{"compound": "ScRhCuAl", "space_group": "F-43m", "method": "hybrid DFT (HSE06)", "cell volume V [Å³]": 240.0, "number of atoms in the cell": 16, "volume per atom [Å³]": 15.00}
{"compound": "KNbO₅Ta", "space_group": "Amm2, orthorhombic", "method": "r2SCAN+rVV10", "cell volume V [Å³]": 197.9, "number of formula units Z": 2, "volume per atom [Å³]": 12.37}
{"compound": "AlBe₂Mn₃", "space_group": "P3̄m1, trigonal", "method": "DFT (r2SCAN)", "conventional cell volume (Z = 1) [Å³]": 68.16}
{"compound": "PbSn₄Te₅", "space_group": "I4, tetragonal", "method": "DFT (r2SCAN)", "volume of the unit cell (20 atoms) [Å³]": 657.0}
{"compound": "BaNiF4", "space_group": "Cmc21", "method": "r2SCAN+U", "unit cell volume (24 atoms) [Å³]": 349.9}
{"compound": "wolframite-type magnesium molybdate", "method": "DFT (r2SCAN)", "unit cell volume [Å³]": 130.6, "number of atoms in the cell": 12}
{"compound": "CdPb₄Te₅", "space_group": "I4/mmm, tetragonal", "method": "BLYP", "unit cell volume [Å³]": 744.0, "number of formula units Z": 2}
{"compound": "diiridium phosphide", "space_group": "Fm3̄m, cubic", "method": "DFT (r2SCAN)", "cell volume V [Å³]": 171.6, "number of atoms in the cell": 12, "volume per atom [Å³]": 14.30}
{"compound": "rhombohedral lanthanum aluminum oxide", "method": "DFT (r2SCAN)", "volume of the conventional unit cell (hexagonal axes) [Å³]": 326.3, "number of formula units Z": 6}
{"compound": "NaCl-type strontium sulphide", "method": "DFT-PBE", "cell volume (8 atoms) [Å³]": 222.6, "volume per atom [Å³]": 27.83}
{"compound": "Ca₃In₁₆Mg", "space_group": "Pm, monoclinic", "method": "SevenNet-l3i5 (machine-learned potential)", "remark": "doubtful: it relaxed to a cell whose proportions differ from the given one's by over 8%", "unit cell volume [Å³]": 550.2, "number of atoms in the cell": 20, "volume per atom [Å³]": 27.51}
{"compound": "CdHgSe₂", "space_group": "P4̄m2, tetragonal", "method": "TM", "unit cell volume [Å³]": 231.2, "number of atoms in the cell": 8}
{"compound": "Bi₂PY₃", "space_group": "P3̄m1, trigonal", "method": "PET-OMAD-S (machine-learned potential)", "unit cell volume [Å³]": 163.4, "number of formula units Z": 1}
{"compound": "Ga₂HgSe₂Te₂", "space_group": "P1, triclinic", "method": "SevenNet-l3i5 (machine-learned potential)", "volume of the conventional unit cell (7 atoms) [Å³]": 214.7}
{"compound": "Ge₄IrRh", "space_group": "I4₁/amd, tetragonal", "method": "PET-OMAD-S (machine-learned potential)", "unit cell volume [Å³]": 406.6, "number of atoms in the cell": 24}
{"compound": "Mn₄NbRh₃", "space_group": "P6̄m2, hexagonal", "method": "DFT (r2SCAN)", "unit cell volume [Å³]": 115.8, "number of atoms in the cell": 8, "volume per atom [Å³]": 14.48}
{"compound": "lead(II) selenide", "space_group": "I4/m, tetragonal", "method": "DFT (r2SCAN)", "cell volume V (Z = 8) [Å³]": 550.9}
{"compound": "Ag₂NSr₄", "space_group": "I4/mmm, tetragonal", "method": "DFT (r2SCAN)", "unit cell volume [Å³]": 430.5, "number of formula units Z": 2, "volume per atom [Å³]": 30.75}
{"compound": "CsCl-type LaIn", "space_group": "Pm-3m", "method": "MACE-MPA-0 (machine-learned potential)", "conventional cell volume [Å³]": 61.90, "number of atoms in the cell": 2, "volume per atom [Å³]": 30.95}
{"compound": "Ga₃OTi₅", "space_group": "P6₃/mcm, hexagonal", "method": "DFT (r2SCAN)", "conventional cell volume (Z = 2) [Å³]": 259.6}
{"compound": "Ca2RhB10", "space_group": "Pbam", "method": "DFT (r2SCAN)", "unit cell volume (26 atoms) [Å³]": 271.4}
{"compound": "T′-La2CuO4", "space_group": "I4/mmm", "method": "DFT (LDA)", "volume of the unit cell [Å³]": 193.9, "number of atoms in the cell": 14}
{"compound": "VAu", "space_group": "P4/nmm", "method": "DFT (r2SCAN)", "unit-cell volume [Å³]": 61.95, "number of atoms in the cell": 4, "volume per atom [Å³]": 15.49}
{"compound": "Li₃Pt", "space_group": "Fm3̄m, cubic", "method": "DFT (LDA)", "volume of the unit cell (16 atoms) [Å³]": 206.2}
{"compound": "CuFeZr2O6", "space_group": "R3", "method": "rigid-ion Morse (force field)", "unit cell volume (hexagonal axes, 30 atoms) [Å³]": 340.8}
{"compound": "Ga₂Hf₅N₂Zr", "space_group": "Amm2, orthorhombic", "method": "hybrid DFT (HSE06)", "unit cell volume [Å³]": 330.4, "number of formula units Z": 2, "volume per atom [Å³]": 16.52}
{"compound": "Al₄As₂PSb", "space_group": "I4̄2m, tetragonal", "method": "DFT-PBE", "unit cell volume [Å³]": 390.4, "number of formula units Z": 2, "volume per atom [Å³]": 24.40}
{"compound": "Cd2Hg4Se3S3", "space_group": "P1", "method": "DFT (r2SCAN)", "cell volume [Å³]": 330.2, "number of atoms in the cell": 12}
{"compound": "RbCrI3", "space_group": "C2/c", "method": "r2SCAN+U+rVV10", "cell volume V [Å³]": 1526, "number of atoms in the cell": 40}
{"compound": "Al₅Cu₃Pt₂", "space_group": "P4/mmm, tetragonal", "method": "SevenNet-l3i5 (machine-learned potential)", "cell volume V [Å³]": 137.8, "number of atoms in the cell": 10, "volume per atom [Å³]": 13.78}
{"compound": "ZrVP", "space_group": "P-62m", "method": "DFT-PBEsol", "unit-cell volume (Z = 3) [Å³]": 134.9}
{"compound": "bytízite (Cu₃SbSe₃)", "method": "optB86b-vdW", "unit cell volume [Å³]": 571.5, "number of atoms in the cell": 28, "volume per atom [Å³]": 20.41}